Calculated properties

| Formula | Symmetry | Theory | Result |
|---|---|---|---|
| Ba3Sb2O6 | P-1 | r2SCAN | electrons per atom (filled shells, O 2p) 5.2; band centre from the valence band top (filled shells, O 2p) -2.29 eV |
| tetragonal Al1 Ga2 Zr1 | P4/mmm | r2SCAN | electrons per atom (filled shells, Zr 4d) 3.4; band centre from the Fermi level (filled shells, Zr 4d) -2.95 eV; electrons per atom (filled shells, Ga 4s) 1.1; band centre from the Fermi level (filled shells, Ga 4s) -7.05 eV; electrons per atom (filled shells, Ga 4p) 2.1; band centre from the Fermi level (filled shells, Ga 4p) -4.15 eV |
| TiNb2Ge6 | C222 | r2SCAN | electrons per atom (filled shells, Ti 3d) 3.0; band centre from the Fermi level (filled shells, Ti 3d) -1.85 eV; electrons per atom (filled shells, Nb 4d) 4.5; band centre from the Fermi level (filled shells, Nb 4d) -2.57 eV; electrons per atom (filled shells, Ge 4s) 1.4; band centre from the Fermi level (filled shells, Ge 4s) -8.70 eV |
| Cs8Au3I4 | C2/m | r²SCAN+rVV10 | electrons per atom (filled shells, Cs 5p) 6.0; band centre from the valence band top (filled shells, Cs 5p) -10.58 eV; electrons per atom (filled shells, Au 5d) 10; band centre from the valence band top (filled shells, Au 5d) -4.05 eV; electrons per atom (filled shells, I 5p) 5.7; band centre from the valence band top (filled shells, I 5p) -4.14 eV |
| monoclinic C4H5DyN2O7S | P2_1/c | r²SCAN+rVV10 | electrons per atom (filled shells, Dy 5d) 1.2; band centre from the valence band top (filled shells, Dy 5d) -4.50 eV; electrons per atom (filled shells, C 2p) 2.4; band centre from the valence band top (filled shells, C 2p) -5.52 eV; electrons per atom (filled shells, O 2p) 4.8; band centre from the valence band top (filled shells, O 2p) -3.74 eV |
| Sr4Bi6Se13 | P21/m | r²SCAN+rVV10 | electrons per atom (filled shells, Bi 6s) 2.0; band centre from the valence band top (filled shells, Bi 6s) -10.43 eV; electrons per atom (filled shells, Bi 6p) 2.3; electrons per atom (filled shells, Se 4p) 4.8; band centre from the valence band top (filled shells, Se 4p) -2.23 eV |
| Na5AgS3 | C2/c | r2SCAN | electrons per atom (filled shells, Ag 4d) 9.9; band centre from the valence band top (filled shells, Ag 4d) -2.66 eV; electrons per atom (filled shells, S 3p) 5.3; band centre from the valence band top (filled shells, S 3p) -1.27 eV |
| rhombohedral In3 Sc1 Y4 | R-3m | r2SCAN | electrons per atom (filled shells, In 5p) 2.5; band centre from the Fermi level (filled shells, In 5p) -1.80 eV |
| rhombohedral As2 K4 Zn1 | R-3m | r²SCAN+rVV10 | electrons per atom (filled shells, K 3p) 6.0; band centre from the valence band top (filled shells, K 3p) -14.39 eV; electrons per atom (filled shells, Zn 3d) 10; band centre from the valence band top (filled shells, Zn 3d) -6.66 eV; electrons per atom (filled shells, As 4s) 1.8; band centre from the valence band top (filled shells, As 4s) -9.31 eV |
| tetragonal Ir1 Nb2 Rh1 | P4/mmm | r2SCAN | electrons per atom (filled shells, Nb 4d) 4.1; band centre from the Fermi level (filled shells, Nb 4d) -2.59 eV; electrons per atom (filled shells, Rh 4d) 8.2; band centre from the Fermi level (filled shells, Rh 4d) -2.97 eV; electrons per atom (filled shells, Ir 5d) 7.9; band centre from the Fermi level (filled shells, Ir 5d) -3.22 eV |
| orthorhombic B4 Fe2 Ir3 Y2 | Fmmm | r2SCAN | electrons per atom (filled shells, Y 4d) 2.0; band centre from the Fermi level (filled shells, Y 4d) -3.09 eV; electrons per atom (filled shells, Fe 3d) 6.7; band centre from the Fermi level (filled shells, Fe 3d) -2.82 eV; electrons per atom (filled shells, Ir 5d) 7.8; band centre from the Fermi level (filled shells, Ir 5d) -4.15 eV |
| hexagonal Ga3 Zr5 | P6_3/mcm | r2SCAN | electrons per atom (filled shells, Zr 4d) 2.9; band centre from the Fermi level (filled shells, Zr 4d) -1.33 eV; electrons per atom (filled shells, Ga 4s) 1.1; band centre from the Fermi level (filled shells, Ga 4s) -6.25 eV; electrons per atom (filled shells, Ga 4p) 2.5; band centre from the Fermi level (filled shells, Ga 4p) -1.72 eV |
| triclinic C10H10S8 | P-1 | r²SCAN+rVV10 | electrons per atom (filled shells, C 2p) 3.1; electrons per atom (filled shells, H 1s) 0.6; band centre from the valence band top (filled shells, H 1s) -6.68 eV; electrons per atom (filled shells, S 3p) 4.0; band centre from the valence band top (filled shells, S 3p) -4.71 eV |
| monoclinic Al1 F5 In2 | C2/c | r²SCAN+rVV10 | electrons per atom (filled shells, In 5s) 1.6; band centre from the valence band top (filled shells, In 5s) -2.33 eV; electrons per atom (filled shells, In 5p) 0.7; band centre from the valence band top (filled shells, In 5p) -4.04 eV; electrons per atom (filled shells, Al 3p) 0.5; band centre from the valence band top (filled shells, Al 3p) -6.79 eV |
| cubic La1 Li1 Ni1 Sn1 | F-43m | r2SCAN | electrons per atom (filled shells, La 5d) 2.7; band centre from the valence band top (filled shells, La 5d) -1.72 eV; electrons per atom (filled shells, La 4f) 0.2; band centre from the valence band top (filled shells, La 4f) -1.19 eV; electrons per atom (filled shells, Ni 3d) 8.9; band centre from the valence band top (filled shells, Ni 3d) -1.18 eV |
| Pd2Pt5Sb | Pbam | r2SCAN | electrons per atom (filled shells, Pd 4d) 9.3; band centre from the Fermi level (filled shells, Pd 4d) -2.97 eV; electrons per atom (filled shells, Pt 5d) 9.0; band centre from the Fermi level (filled shells, Pt 5d) -3.17 eV; electrons per atom (filled shells, Sb 5s) 1.6; band centre from the Fermi level (filled shells, Sb 5s) -10.67 eV |